{"compound": "monoclinic ThB2O5", "space_group": "C2/c", "system": "for T = 300 K", "method": "DFT-r2SCAN", "frequency below which heat is carried (50%) [cm-1]": 46}
{"compound": "orthorhombic Ba2NiZrS5", "space_group": "Cmc2_1", "system": "for T = 300 K", "method": "r²SCAN+rVV10", "frequency below which heat is carried (50%) [cm-1]": 41, "frequency below which heat is carried (90%) [cm-1]": 104}
{"compound": "ErCoO3 perovskite", "system": "for T = 600 K", "method": "r²SCAN+U", "frequency below which heat is carried (50%) [cm-1]": 71, "frequency below which heat is carried (90%) [cm-1]": 286}
{"compound": "hexagonal K2PbO3", "space_group": "P6_3/mcm", "system": "for T = 600 K", "method": "DFT-r2SCAN", "frequency below which heat is carried (50%) [cm-1]": 48, "frequency below which heat is carried (90%) [cm-1]": 141}
{"compound": "monoclinic Ba3P14", "space_group": "P2_1/c", "system": "for T = 600 K", "method": "DFT-r2SCAN", "frequency below which heat is carried (50%) [cm-1]": 28, "frequency below which heat is carried (90%) [cm-1]": 75}
{"compound": "Pr2Sn2O7 pyrochlore", "system": "for T = 300 K", "method": "DFT-r2SCAN", "frequency below which heat is carried (50%) [cm-1]": 52, "frequency below which heat is carried (90%) [cm-1]": 172}
{"compound": "orthorhombic SrZn2O3", "space_group": "Immm", "system": "for T = 300 K", "method": "DFT-r2SCAN", "frequency below which heat is carried (50%) [cm-1]": 72, "frequency below which heat is carried (90%) [cm-1]": 253}
{"compound": "tetragonal BiIn2Te4", "space_group": "P4/nnc", "system": "for T = 300 K", "method": "r²SCAN+rVV10", "frequency below which heat is carried (50%) [cm-1]": 22, "frequency below which heat is carried (90%) [cm-1]": 75}
{"compound": "InGeS3", "space_group": "P-31m", "system": "at 300 K", "method": "r²SCAN+rVV10", "frequency below which heat is carried (50%) [cm-1]": 39, "frequency below which heat is carried (90%) [cm-1]": 101}
{"compound": "trigonal SrGeWO6", "space_group": "P312", "system": "for T = 600 K", "method": "DFT-r2SCAN", "frequency below which heat is carried (50%) [cm-1]": 51, "frequency below which heat is carried (90%) [cm-1]": 151}
{"compound": "orthorhombic ordered Mg0.75Hg0.25S", "space_group": "Pmn2_1", "system": "for T = 300 K", "method": "DFT-r2SCAN", "frequency below which heat is carried (50%) [cm-1]": 31, "frequency below which heat is carried (90%) [cm-1]": 159}
{"compound": "monoclinic Zn4MnSe5", "space_group": "Cm", "system": "for T = 300 K", "method": "DFT-r2SCAN", "frequency below which heat is carried (50%) [cm-1]": 38, "frequency below which heat is carried (90%) [cm-1]": 97}
{"compound": "cubic Ca3AsBr3", "space_group": "Pm-3m", "system": "for T = 300 K", "method": "r²SCAN+rVV10", "frequency below which heat is carried (50%) [cm-1]": 98, "frequency below which heat is carried (90%) [cm-1]": 169}
{"compound": "orthorhombic ScUS3", "space_group": "Cmcm", "system": "for T = 300 K", "method": "DFT-r2SCAN", "frequency below which heat is carried (50%) [cm-1]": 56, "frequency below which heat is carried (90%) [cm-1]": 200}
{"compound": "orthorhombic Ca2Pb", "space_group": "Pnma", "system": "for T = 300 K", "method": "DFT-r2SCAN", "frequency below which heat is carried (50%) [cm-1]": 28, "frequency below which heat is carried (90%) [cm-1]": 99}
{"compound": "triclinic SrCaAl2Si2N6", "space_group": "P1", "system": "for T = 600 K", "method": "DFT-r2SCAN", "frequency below which heat is carried (50%) [cm-1]": 71, "frequency below which heat is carried (90%) [cm-1]": 422}
{"compound": "monoclinic K3GaO3", "space_group": "C2/m", "system": "for T = 300 K", "method": "DFT-r2SCAN", "frequency below which heat is carried (50%) [cm-1]": 48, "frequency below which heat is carried (90%) [cm-1]": 271}
{"compound": "beta-MoSi2", "space_group": "P6222", "system": "at 600 K", "method": "DFT-r2SCAN", "frequency below which heat is carried (50%) [cm-1]": 132, "frequency below which heat is carried (90%) [cm-1]": 291}
{"compound": "Ca3Pd2", "space_group": "R-3", "system": "at 300 K", "method": "DFT-r2SCAN", "frequency below which heat is carried (50%) [cm-1]": 33, "frequency below which heat is carried (90%) [cm-1]": 83}
{"compound": "monoclinic I2O5", "space_group": "P2_1/c", "system": "for T = 300 K", "method": "r²SCAN+rVV10", "frequency below which heat is carried (50%) [cm-1]": 44, "frequency below which heat is carried (90%) [cm-1]": 294}
{"compound": "orthorhombic InMoO4", "space_group": "Cmmm", "system": "for T = 600 K", "method": "r²SCAN+U", "frequency below which heat is carried (50%) [cm-1]": 110, "frequency below which heat is carried (90%) [cm-1]": 278}
{"compound": "MgZnPtO4", "space_group": "Imma", "system": "at 600 K", "method": "DFT-r2SCAN", "frequency below which heat is carried (50%) [cm-1]": 67, "frequency below which heat is carried (90%) [cm-1]": 196}
{"compound": "barium bromapatite (Ba5(PO4)3Br)", "system": "for T = 300 K", "method": "DFT-r2SCAN", "frequency below which heat is carried (50%) [cm-1]": 36, "frequency below which heat is carried (90%) [cm-1]": 98}
{"compound": "Sr3Ga2As4", "space_group": "C2/c", "system": "at 600 K", "method": "r²SCAN+rVV10", "frequency below which heat is carried (50%) [cm-1]": 36, "frequency below which heat is carried (90%) [cm-1]": 106}